Calculated properties

- rhombohedral ordered Mg0.5Hg0.5Te [R3m]: r²SCANh formation energy from the elements -0.66 eV/atom
- triclinic Li6Cr2O7 [P-1]: r²SCAN+U formation energy from the elements -2.18 eV/atom
- monoclinic BaAl2Sb4 [C2/m]: r²SCAN+rVV10 formation energy from the elements -0.41 eV/atom
- tetragonal TaW2Mo5 [P4/mmm]: DFT-r2SCAN formation energy from the elements -0.08 eV/atom
- cubic InAl2Sn [Fm-3m]: DFT-r2SCAN formation energy from the elements 0.29 eV/atom
- orthorhombic CaNiAs2 [Cmcm]: DFT-r2SCAN formation energy from the elements -0.76 eV/atom
- hexagonal Mg14ZrCu [P-6m2]: DFT-r2SCAN formation energy from the elements 0.04 eV/atom
- orthorhombic CsMgCuSe2 [Cmme]: MACE-MPA-0 (machine-learned potential) formation energy from the elements -0.96 eV/atom
- hexagonal Sc8RhIn3 [P63mc]: DFT-r2SCAN formation energy from the elements -0.55 eV/atom
- tetragonal Sr2MgNi4Sn3 [P-4m2]: DFT-r2SCAN formation energy from the elements -0.34 eV/atom
- trigonal GaHfSe3 [P-3m1]: r²SCANh formation energy from the elements -1.25 eV/atom
- La2SbO5 [P21/c]: r²SCAN+rVV10 formation energy from the elements -2.99 eV/atom
- Nb4SiC2Sb [P-6m2]: DFT-PBEsol formation energy from the elements -0.57 eV/atom
- antiperovskite La3AlC: DFT-PBEsol formation energy from the elements -0.17 eV/atom
- ScFeCoSi2 [I-4m2]: DFT-r2SCAN formation energy from the elements -0.59 eV/atom
- monoclinic Fe3Pd2Pt2Ni2 [Cm]: SevenNet-0 (machine-learned potential) (remark: doubtful: it relaxed to a cell whose proportions differ from the given one's by over 8%) formation energy from the elements -0.12 eV/atom
- Hf0.5Sc0.5B2 [P6/mmm], random solid solution: DFT-r2SCAN formation energy from the elements -1.00 eV/atom
- Sr2BiAuO6 [C2/m]: DFT-r2SCAN formation energy from the elements -1.74 eV/atom
- monoclinic Tl2Fe2USe4 [C2/m]: DFT-r2SCAN formation energy from the elements -0.74 eV/atom
- cubic Ti2Rh6H [Fm-3m]: DFT-r2SCAN formation energy from the elements -0.62 eV/atom
- tetragonal Zr2NiRuSb2 [I-42d]: DFT-r2SCAN formation energy from the elements -0.85 eV/atom
- hexagonal Sc3P2Te [P63/mmc]: DFT-r2SCAN formation energy from the elements -1.65 eV/atom
- SrNiF6 [R-3m]: DFT-PBEsol formation energy from the elements -2.45 eV/atom
- tetragonal MgNi5Ga2 [I4/mmm]: DFT-r2SCAN formation energy from the elements -0.23 eV/atom